First-principles data

crystal & symmetry & theory & result & experiment \\
\hline
Mn3RuV4 & Pmmm & r²SCAN & E_above_hull 8 meV/atom; cohesive energy Ec 4.59 eV/atom; DOS(EF) 0.53 per eV per atom; bare linear specific-heat coefficient γb 10.00 mJ/(mol K²); theoretical density 7.26 g/cm^3 & - \\
ScTi3 & Pmmn & r²SCAN & E_above_hull 72 meV/atom; cohesive energy Ec 4.45 eV/atom; DOS(EF) 0.90 per eV per atom; bare linear specific-heat coefficient γb 8.48 mJ/(mol K²); theoretical density 4.13 g/cm^3 & - \\
BeNa6S4 & P63mc & r²SCAN & vibrational entropy at 50 K 21 J/(mol K); vibrational entropy at 100 K 91 J/(mol K); vibrational entropy at 200 K 224 J/(mol K); vibrational entropy at 298 K 319 J/(mol K); vibrational entropy at 600 K 502 J/(mol K); vibrational entropy at 1000 K 640 J/(mol K) & - \\
AgRbTe3V & P21/m & r2SCAN+rVV10 & E_above_hull 53 meV/atom; cohesive energy Ec 3.33 eV/atom; DOS(EF) 0.30 per eV per atom; bare linear specific-heat coefficient γb 4.20 mJ/(mol K²); theoretical density 5.86 g/cm^3; heat of formation with spin-orbit effects included -0.592 eV/atom & - \\
AlP3Si & Pnma & r2SCAN, quasi-harmonic to first order, at constant pressure, with the electrons' part, if any & heat capacity at constant pressure at 300 K (r2SCAN) 103.5 J/(mol K) & - \\
Y2O2Te & I4/mmm & PBEsol & third-law entropy at 298.15 K 137.85 J/(mol K) & - \\
AgGaMg2S4 & I-42m & r²SCAN & heat capacity Cv at 50 K 48.8 J/(mol K); heat capacity Cv at 100 K 99.2 J/(mol K); heat capacity Cv at 200 K 156.8 J/(mol K); heat capacity Cv at 298 K 177.6 J/(mol K); heat capacity Cv at 600 K 193.6 J/(mol K); heat capacity Cv at 1000 K 197.6 J/(mol K) & - \\
CeCo4B4-type B4Rh4Y & - & r²SCAN & ΔSC 2.2 meV; relative width of the superconducting gap distribution 37 %; London length λL 74 nm; superconducting coherence length 17 nm; electronic heat capacity coefficient renormalised by electron-phonon coupling 22 mJ/(K² mol of formula units); density of states at the Fermi level for both spins 0.50 per eV per atom & Sommerfeld coefficient = 27.99 mJ/(mol K²) (CeCo4B4 type, heat capacity) \\